| compound | space group | theory | result |
|---|---|---|---|
| Cs2SbCl6 | I41/amd | a calculation of effective masses (r2SCAN on HSE06's structure, without spin-orbit coupling) | mh* along the lightest direction 1.87 m_e; hole effective mass in the heaviest direction 4.48 m_e; splitting between the top two valence bands at the VBM 0.53 eV; minimum CB to CB+1 separation ΔE_min around the CBM 0.00 eV; minimum splitting between the top two valence bands near the VBM 0.15 eV; energy separation between the CBM and the opposite-spin conduction band edge 0.00 eV |
| ZnCN2 | I-4m2 | a calculation of effective masses (r2SCAN on HSE06's structure, without spin-orbit coupling) | mh* along the lightest direction 0.53 m_e; hole effective mass in the heaviest direction 1.43 m_e; splitting between the top two valence bands at the VBM 0.00 eV; minimum same-k energy spacing from the lowest conduction band to the next near the conduction band minimum in r²SCAN 3.26 eV; minimum splitting between the top two valence bands near the VBM 0.00 eV |
| B8 BaO | - | a calculation of effective masses (r2SCAN on HSE06's structure, without spin-orbit coupling) | mh* along the lightest direction 0.75 m_e; hole effective mass in the heaviest direction 1.76 m_e; splitting between the top two valence bands at the VBM 0.93 eV |
| NaInO2 | R-3m | a calculation of effective masses (r2SCAN on HSE06's structure, without spin-orbit coupling) | mh* along the lightest direction 2.10 m_e; hole effective mass in the heaviest direction 14.82 m_e; splitting between the top two valence bands at the VBM 0.00 eV; minimum CB to CB+1 separation ΔE_min around the CBM 3.90 eV; minimum splitting between the top two valence bands near the VBM 0.00 eV |